DFT results

Au4In3Sn3 (P3m1), 119Sn Mössbauer spectrum; r2SCAN meta-GGA; mean isomer shift against CaSnO3 or SnO2 2.46 mm/s